Task: estimate the DFT (PBEsol) result for AlAsO4 [I-4].
Answer: unit cell volume 197.4 Å³ and number of formula units Z 2

Q: What does DFT (PBEsol) give for monoclinic Au8Ni3 [C2/m]?
A: The unit cell volume is 335.3 Å³ and the number of atoms in the cell is 22.

Task: estimate the PBE+U result for monoclinic BaCoCuF7 [C2].
Answer: conventional cell volume (40 atoms) 552.4 Å³

Q: What does hybrid DFT (HSE06) give for LaAuSi [Cmcm]?
A: The unit cell volume (12 atoms) is 279.0 Å³.

Task: estimate the rev-vdW-DF2 result for monoclinic Al2Br2SSe [Pm].
Answer: conventional cell volume (6 atoms) 156.8 Å³

Task: estimate the PET-OMat-S (machine-learned potential) result for hexagonal C2GaInV4 [P-6m2].
Answer: volume of the unit cell 101.9 Å³ and number of formula units Z 1

Task: estimate the r2SCAN+rVV10 result for hexagonal MgTmZn [P-62m].
Answer: unit cell volume (9 atoms) 192.6 Å³

Task: estimate the DFT (r2SCAN) result for tetragonal FeSi2Zr2 [P4/mbm].
Answer: unit cell volume 159.2 Å³ and number of atoms in the cell 10